{"formula": "diamond cubic Si", "case": "substitutional Ba (Ba(Si))", "xc": "r²SCAN with HSE06 band edges", "relaxation energy (electron capture at charge +1) [eV]": 0.12, "mean phonon energy (electron capture at charge +1) [meV]": 39, "lower bound on the Huang Rhys factor (electron capture at charge +1)": 3.1}
{"formula": "monoclinic Ag2CdSiTe2Se2", "sg": "C2, monoclinic", "case": "missing Si atom (V(Si))", "xc": "r²SCAN+rVV10 with HSE06 band edges", "relaxation energy (hole capture at charge -1) [eV]": 0.37, "emission width at 300 K (hole capture at charge -1) [eV]": 0.33}
{"formula": "hexagonal AgAuIn2O4", "sg": "P-6m2, hexagonal", "case": "O self-interstitial (O(i))", "xc": "r²SCAN with HSE06 band edges", "remark": "further charges may be stable", "relaxation energy (hole capture at charge -1) [eV]": 0.21, "classical barrier to nonradiative capture (hole capture at charge -1) [eV]": 0.10}